TM predicts that a 2D sheet of MoVSe₄ [No. 6] (2 layers thick) has a density of electronic states g(E) within roughly 0.2 eV on either side of the Fermi level of 0.629 states/eV per atom.

r²SCAN predicts that β-PrZnPO [No. 166] has an enthalpy of formation of -2.00 eV/atom.

PBEsol predicts that Sn₂SeTe [No. 166] (lattice parameters set to Pb₂SeTe values) (remark: without LO-TO splitting) has a maximum zone-center phonon frequency (no LO-TO splitting) of 133 cm⁻¹.

r2SCAN+rVV10 with HSE06 band edges gives potassium(110)/hafnium oxide (110) (polar orthorhombic hafnia type) an n-type barrier height of 1.58 eV.

r2SCAN+rVV10 gives SrCaIrGa [No. 160] an ε_2 at 3 eV excluding the intraband (Drude) term of 5.7 and an ε_2 at 5 eV excluding the intraband (Drude) term of 3.1.

r²SCAN predicts that MgAu4Zn5 [C2/m] has a density of states at the Fermi energy of 0.23 per eV per atom.

r2SCAN+rVV10 gives zirconium carbide (100)/gallium(111) an interface separation energy of 1.89 J m⁻², a shortest nearest-neighbour distance across the interface of 2.03 Å and a contact potential difference (CPD) of -0.269 eV.

MACE-MPA-0 (machine-learned potential) predicts that Ca₂Pd₂Zn [No. 71] has an enthalpy of formation of -0.70 eV/atom.

r²SCAN predicts that Y₂AgAu₃Al₄ [No. 115] (remark: metallic, and in good metals electrons carry most of the heat) has a Wiedemann–Franz estimate of κ_e at T = 300 K of 44 W/mK, a B/G of 2.72, a longitudinal wave speed c_L of 4.40 km/s, a transverse elastic wave velocity v_t of 2.18 km/s, an average elastic wave velocity v_m of 2.45 km/s, a Debye temperature θ_D of 271 K and a minimum lattice thermal conductivity of 0.67 W/mK.

r2SCAN with HSE06 band edges predicts that a magnesium dopant on a gallium site in CuAu-ordered GaAlAs₂ has an ε(0/−1) − E_v of 0.04 eV and an E_c − ε(0/−1) of 1.80 eV.

PBEsol+U predicts that FePdTeO6 [P42nm] (remark: signs depend on the cell's orientation) has a piezoelectric stress constant (e15) of 0.24 C/m², a piezoelectric stress constant (e31) of 0.40 C/m² and a piezoelectric stress constant (e33) of -0.48 C/m².

LDA gives the (010) CdHg₄ZnS₆ surface [No. 8] (thickness t = 18.4 Å) a surface ionization energy of 5.91 eV.

r²SCAN predicts that La3CuN [Pnma] has a Re(ε) at 633 nm of -6.2 and a dielectric loss factor ε″ at 633 nm wavelength of 15.

r2SCAN with spin–orbit coupling predicts that negative charge carriers (e⁻) in C₁₂H₂₄CaCl₂N₆O₇ [No. 5] (remark: The electrons are so heavy that they may hop rather than move in bands, which the calculation assumes) has a thermopower S with 1e+18 carriers/cm³ at 300 K of -753 μV K⁻¹, a thermopower S with 1e+19 carriers/cm³ at 300 K of -555 μV K⁻¹, a thermopower S with 1e+20 carriers/cm³ at 300 K of -356 μV K⁻¹ and a thermopower S with 1e+21 carriers/cm³ at 300 K of -149 μV K⁻¹.

r²SCAN gives Ga₅Al [No. 140] an enthalpy of formation of 0.11 eV/atom.

HSE06 gives a hafnium dopant on an aluminum site complexed with an aluminum monovacancy in theta-Al₂O₃ (remark: v_Al(+2) can rearrange into a lower defect; the host may rearrange around v_Al(+2)) a pairing energy for Fermi level at the valence band maximum (positive if bound) of -0.56 eV.

r2SCAN+rVV10 gives FrHg₃Cl₇ [No. 12] an electron mass 13° off the [101̄] direction of 0.32 mₑ, an electron effective mass along b of 0.61 mₑ and an electron mass 2° off the [101] direction of 0.84 mₑ.

r2SCAN with HSE06 band edges predicts that a fluorine monovacancy in LiAsF₆ [No. 148] has a number of singly occupied orbitals in the +1 charge state of 0.00, a number of singly occupied orbitals in the 0 charge state of 1 and a number of singly occupied orbitals in the -1 charge state of 0.00.

r2SCAN+U predicts that BeAl2VO6 [Pnma] has an enthalpy of formation of -3.05 eV/atom.

r²SCAN predicts that Tl₂Cr₂US₆ [No. 12] has an E above hull of 28 meV atom⁻¹, a cohesive energy of 4.23 eV/atom, a calculated density of 5.91 g/cc and a formation energy per atom including spin-orbit coupling of -1.080 eV/atom.

r²SCAN predicts that Sm₃NS₃ [No. 62] has a bulk modulus of 66 GPa.

r2SCAN+D3(BJ) gives As₃PS₆ [No. 6] a lowest zone-centre optic mode frequency (negative when imaginary) of 41.57 cm⁻¹.

r2SCAN+rVV10 gives Mg₃MnTe₄ [No. 115] (temperature: 300 K) a phononic part of the thermal conductivity of 10 W/mK, an isotope-pure lattice thermal conductivity (LTC) of 11 W/mK, a κ_ph with boundary scattering for 100 nm grains of 4.4 W/mK, a lattice heat diffusivity of 8.6 mm²/s, a C_V of 1.19 MJ/(m³ K) and a heat-capacity-weighted anharmonic linewidth (% of frequency) of 0.97.

r2SCAN+U predicts that Mg₆MnCrO₈ [No. 123] has a m(Mn) of 4.20 μ_B and a m(Cr) of 3.19 μ_B.